1. MnZnF4 [Pnc2]: PET-OMat-S (machine-learned potential) (remark: not the ground state) conventional cell volume (Z = 2) 153.2 Å³